First-principles data

monoclinic Na2MgSc2Te5 (space group C2/m, No. 12) by r2SCAN+rVV10 => total magnetic moment per formula unit 0.00 μB
tetragonal K2MgSiS4 (space group I-42m, No. 121) by HSEsol => total spin moment per formula unit 0.00 μB
monoclinic sodium ferrite (NaFeO2) (space group C2/m, No. 12) by r2SCAN meta-GGA (remark: doubtful) => magnetic moment 0.00 μB per formula unit
tetragonal Pt5CuGa2 (space group I4/mmm, No. 139) by r2SCAN meta-GGA => net magnetic moment 0.00 μB/formula unit
trigonal IrSeI (space group P3m1, No. 156) by r2SCAN+rVV10 => magnetic moment 0.00 μB per formula unit
tetragonal Sr2CoMnO5 (space group P4/mmm, No. 123) by BLYP => net magnetic moment 5.51 μB/formula unit
rhombohedral LaPdPt2 (space group R-3m, No. 166) by DFT (PBEsol) => net magnetic moment 0.00 μB per formula unit
alpha-manganese(IV) fluoride by r2SCAN meta-GGA => M_tot per f.u. 0.00 Bohr magnetons
orthorhombic Y4BiSe2 (space group Cmcm, No. 63) by r2SCAN+rVV10 => M_tot per f.u. 0.00 Bohr magnetons
SrNi2Be3Al6 (space group P6/mmm) by DFT (PBE) => net moment 0.00 μB/formula unit
triclinic Ag8Zn3Sc4ZrF28 (space group P1, No. 1) by r2SCAN meta-GGA => net moment per formula unit 0.00 μB
monoclinic Li3Mn3Sb2 (space group Cm, No. 8) by r2SCAN meta-GGA => M_tot per f.u. 0.00 Bohr magnetons
monoclinic La4TiAsTe2 (space group P2/m, No. 10) by r2SCAN+rVV10 (remark: another spin order may be lower) => total spin moment per formula unit 5.38 μB
rhombohedral NiZr2S4 (space group R-3m, No. 166) by r2SCAN+rVV10 => magnetic moment 0.00 μB/formula unit
hexagonal Mn4Bi3As (space group P-6m2, No. 187) by vdW-DF-cx (remark: other calculations of this phase find no net moment) => magnetic moment per formula unit 13.70 μB
NaBPO4F (space group Cc) by r2SCAN meta-GGA => total magnetic moment 0.00 μB per formula unit
rhombohedral ThMo6Te3Se5 (space group R3, No. 146) by r2SCAN+rVV10 => net moment 0.00 μB/formula unit
monoclinic CeNb3O9 (space group C2/m, No. 12) by r2SCAN meta-GGA (remark: the magnetic order is undecided) => total magnetic moment per formula unit 0.00 μB
KAsS2 (space group R-3) by r2SCAN+rVV10 => magnetic moment 0.00 μB per formula unit
orthorhombic MoMnB4 (space group Pmmm, No. 47) by r2SCAN meta-GGA => net magnetic moment 0.00 μB/formula unit
rhombohedral SrYSi2Te6 (space group R3, No. 146) by r2SCAN+rVV10 => total magnetic moment 0.00 μB per formula unit
tetragonal TmCu4Al8 (space group I4/mmm, No. 139) by r2SCAN meta-GGA (remark: 4f moments left out) => magnetic moment 0.00 μB/formula unit
rhombohedral CoNi3 (space group R-3m, No. 166) by HISS => total spin moment 4.78 μB/formula unit
triclinic MoN2F4 (space group P-1, No. 2) by LDA+SOC (remark: other calculations of this phase find no net moment) => total spin moment per formula unit 1.97 μB